Formula & Space group & Theory & Result \\
\hline
6H-silicon carbide & P6₃mc, no. 186 & DFT-HSE06 & cell volume V (Z = 6) 123.2 Å³; volume per atom 10.26 Å³ \\
GaBP₂ & R3m, no. 160 & DFT-PBEsol & unit cell volume (hexagonal axes) 374.8 Å³; number of atoms in the cell 24 \\
titanium digermanide (TiGe₂) & I4/mmm, no. 139 & SevenNet-0 (machine-learned potential) & volume of the conventional unit cell (Z = 2) 98.61 Å³; volume per atom 16.44 Å³ \\
calcium germanide (CaGe) & Cmcm, no. 63 & MACE-MPA-0 (machine-learned potential) & unit cell volume 199.3 Å³; number of formula units Z 4 \\
zirconium cobalt hydride (ZrCo₂H₄) & I4₁/a, no. 88 & DFT-PBE & volume of the conventional unit cell 212.5 Å³; number of atoms in the cell 28 \\
intermetallic Co₂NiIr₂Al₅ & P-1, no. 2 & DFT-PBEsol & conventional cell volume (20 atoms) 246.1 Å³; volume per atom 12.31 Å³ \\
neodymium cobalt boride (NdCoB₂) & Pmn2₁, no. 31 & PET-OMat-S (machine-learned potential) & volume of the unit cell 104.0 Å³; number of atoms in the cell 8; volume per atom 13.00 Å³ \\
intermetallic SrCaAuBi & F-43m, no. 216 & DFT-HSE06 & volume of the conventional unit cell 475.7 Å³; number of formula units Z 4; volume per atom 29.73 Å³ \\
cadmium titanium tin carbide (CdTi₄SnC₂) & P-6m2, no. 187 & PET-OMat-S (machine-learned potential) & unit cell volume (Z = 1) 121.2 Å³; volume per atom 15.14 Å³ \\
ordered Sr₁.₅Ca₀.₅Zn & P4mm, no. 99 & MACE-MPA-0 (machine-learned potential) & conventional cell volume (6 atoms) 215.1 Å³ \\
silver magnesium oxide (AgMgO₂) & I4/mcm, no. 140 & DFT-r2SCAN & unit cell volume 193.4 Å³; number of atoms in the cell 16 \\
intermetallic PdIn₂ & I4/mcm, no. 140 & DFT-HSE06 & unit cell volume (12 atoms) 247.8 Å³ \\
ZnHg₃STe₃ & R3m, no. 160 & Stillinger-Weber (force field) & volume of the unit cell (hexagonal axes) 718.0 Å³; number of formula units Z 3 \\
Li2Ba2PSb & P-6m2 & DFT-HSE06 & volume of the conventional unit cell (6 atoms) 171.2 Å³; volume per atom 28.53 Å³ \\
HgAg₂GeTe₄ & Pmn2₁, no. 31 & DFT-r2SCAN & volume of the unit cell 515.8 Å³; number of atoms in the cell 16 \\
sodium indium telluride (NaInTe₂) & R-3m, no. 166 & DFT-r2SCAN & volume of the unit cell (hexagonal axes, 12 atoms) 364.4 Å³ \\
vanadium gallium nitride (V₃GaN) & Cmcm, no. 63 & DFT-r2SCAN & volume of the unit cell 236.8 Å³; number of atoms in the cell 20; volume per atom 11.84 Å³ \\
intermetallic Nb₂MoAu & Fm-3m, no. 225 & r2SCAN+SOC & conventional cell volume (Z = 4) 276.1 Å³ \\
spinel cadmium chromium sulfide & Fd-3m, no. 227 & DFT-PBE & unit cell volume 1097 Å³; number of atoms in the cell 56; volume per atom 19.60 Å³ \\
intermetallic RuAl₂ & I4/mmm, no. 139 & DFT-PBEsol & volume of the unit cell 82.09 Å³; number of formula units Z 2; volume per atom 13.68 Å³ \\
Co2B & I4/mmm & MACE-MPA-0 (machine-learned potential) & cell volume V 56.74 Å³; number of atoms in the cell 6 \\
mercuric bromide (HgBr₂) & Pnma, no. 62 & r2SCAN+rVV10 & unit cell volume (Z = 4) 373.0 Å³ \\
Ti2Al3C4 & P63/mmc & MACE-MPA-0 (machine-learned potential) & volume of the unit cell (18 atoms) 196.4 Å³; volume per atom 10.91 Å³ \\
indium aluminum antimonide (In₄AlSb₅) & R-3m, no. 166 & DFT-HSE06 & unit cell volume (hexagonal axes) 811.4 Å³; number of formula units Z 3 \\